crystal	space group	case	method	frequency below which heat is carried (50%) [cm-1]	frequency below which heat is carried (90%) [cm-1]
Sr<sub>3</sub>InP<sub>3</sub>	Pnma	temp. 600 K	r2SCAN+rVV10	44	119
Y<sub>4</sub>C<sub>3</sub>	I-43d	temp. 600 K	r2SCAN	104	226
PdSnS	P2<sub>1</sub>3	temp. 600 K	r2SCAN	47	89
MgBeS<sub>2</sub>	I-42d	temp. 600 K	r2SCAN	87	234
indium monotelluride (InTe)	R3m	temp. 300 K	r2SCAN+rVV10	31	57
AlWO<sub>4</sub>	C2/m	temp. 600 K	r2SCAN+U	101	337
Er<sub>2</sub>Be<sub>2</sub>GeO<sub>7</sub>	P-42<sub>1</sub>m	temp. 300 K	r2SCAN	50	176
InGeSbO<sub>6</sub>	P4<sub>2</sub>nm	temp. 600 K	r2SCAN	87	225